Simulation summary

Compound; Space group; Theory; Unit cell volume (Z = 2) [Å³]
LaCo2Ge2; I4/mmm; MACE-MPA-0 (machine-learned potential); 172.4